First-principles data

| formula | symmetry | method | manganese 3d occupation number per atom | occupied Mn 3d band centre relative to EF [eV] | rhodium 4d occupation number per atom | occupied Rh 4d band centre relative to EF [eV] | platinum 5d occupation number per atom | occupied Pt 5d band centre relative to EF [eV] |
|---|---|---|---|---|---|---|---|---|
| Mn-Rh-Pt-Ga compound MnRhPtGa | I4̄m2 | DFT-r2SCAN | 5.5 | -3.29 | 8.5 | -2.70 | 9.0 | -4.06 |